First-principles data

| crystal | symmetry | method | remark | result |
|---|---|---|---|---|
| Hf2ZrTa3N6 (hafnium zirconium tantalum nitride) | No. 189 | PBE | - | volume of the conventional unit cell (12 atoms) 135.1 Å³; volume per atom 11.26 Å³ |
| MoN2 (molybdenum nitride) | No. 181 | PBEsol | - | unit cell volume (9 atoms) 184.9 Å³ |
| C13H9ClO2 | No. 2 | r2SCAN+rVV10 | - | volume of the conventional unit cell 506.0 Å³; number of formula units Z 2 |
| SrRh2Ge2 (strontium rhodium germanide) | No. 139 | PET-MAD-S 1.6 (machine-learned potential) | - | unit cell volume 192.1 Å³; number of formula units Z 2; volume per atom 19.21 Å³ |
| TaS2 | Pa-3 | PBE+D3(BJ) | - | conventional cell volume (Z = 4) 218.3 Å³ |
| MgCd2ZnTe4 (magnesium cadmium zinc telluride) | No. 82 | r2SCAN | - | volume of the conventional unit cell 529.1 Å³; number of formula units Z 2 |
| TaWC2 | P4/mmm | PBE | - | volume of the unit cell (Z = 1) 43.45 Å³ |
| As2Se3 | R-3m | HSE06+D3 | - | volume of the conventional unit cell (hexagonal axes, 15 atoms) 324.4 Å³; volume per atom 21.63 Å³ |
| V2CO | No. 63 | SevenNet-l3i5 (machine-learned potential) | - | conventional cell volume (16 atoms) 158.0 Å³ |
| CaAgAs (calcium silver arsenide) | No. 189 | PBEsol | - | unit cell volume 185.8 Å³; number of atoms in the cell 9 |
| Sr2Mn3P3F | No. 129 | r2SCAN+rVV10 | - | unit cell volume (18 atoms) 338.2 Å³ |
| GeSiS3 | No. 7 | r2SCAN+rVV10 | - | cell volume (Z = 4) 486.6 Å³; volume per atom 24.33 Å³ |
| LiHS | No. 40 | r2SCAN | - | unit cell volume 187.0 Å³; number of formula units Z 4 |
| Si4CGe3 | No. 38 | MACE-MPA-0 (machine-learned potential) | - | conventional cell volume (16 atoms) 296.7 Å³; volume per atom 18.55 Å³ |
| CuAu-ordered Ga2AsP | No. 115 | GFN1-xTB (tight binding) | - | unit-cell volume 92.69 Å³; number of formula units Z 1; volume per atom 23.17 Å³ |
| 1T-PtSSe | - | PBE+D3(BJ) | - | unit cell volume 55.09 Å³; number of atoms in the cell 3 |
| fluorite-type PbF2 | - | PBE | - | unit cell volume (Z = 4) 216.1 Å³ |
| In3Al2P5 (indium aluminum phosphide) | No. 8 | r2SCAN+D4 | - | cell volume V 465.2 Å³; number of formula units Z 2 |
| Ca4As2HBr | No. 166 | rev-vdW-DF2 | - | cell volume V (hexagonal axes, 24 atoms) 601.3 Å³ |
| Zn3WO6 (zinc tungsten oxide) | No. 113 | r2SCAN+rVV10 | - | unit cell volume 230.4 Å³; number of atoms in the cell 20 |
| K3In2I5 (potassium indium iodide) | No. 139 | PET-OMat-S (machine-learned potential) | - | conventional cell volume (Z = 2) 904.2 Å³ |
| In2O2Te | No. 139 | LAK | - | unit cell volume (Z = 2) 184.8 Å³ |
| SrCdSnH2 (strontium cadmium tin hydride) | No. 156 | PBEsol | - | unit-cell volume (5 atoms) 92.00 Å³ |
| Na3BiO4 (sodium bismuth oxide) | No. 121 | PBE | - | volume of the unit cell 282.3 Å³; number of atoms in the cell 16; volume per atom 17.64 Å³ |
| La-Pt-Cu compound LaPt3Cu2 | No. 191 | MACE-MPA-0 (machine-learned potential) | - | unit cell volume 106.0 Å³; number of formula units Z 1 |
| zinc-blende AlAs | F-43m | PBEsol | - | cell volume (Z = 4) 183.2 Å³ |
| MnP-type CrP | - | PBE | - | volume of the conventional unit cell 97.44 Å³; number of atoms in the cell 8; volume per atom 12.18 Å³ |
| CaAu2ThO4 | C2/m | HSE06 | - | conventional cell volume 286.4 Å³; number of formula units Z 2; volume per atom 17.90 Å³ |
| BeCu2SiTeSe3 | No. 1 | PBEsol | - | cell volume V 165.0 Å³; number of atoms in the cell 8; volume per atom 20.62 Å³ |
| MnH2BO3(OH) | No. 4 | PBE | - | cell volume (18 atoms) 188.1 Å³ |
| SnZn3Hf4O12 | Im-3 | PBEsol | - | cell volume V (Z = 2) 473.9 Å³ |
| TiNbS4 (titanium niobium sulfide) | No. 10 | GFN1-xTB (tight binding) | doubtful: it relaxed to a cell whose proportions differ from the given one's by over 8% | unit-cell volume 95.99 Å³; number of formula units Z 1 |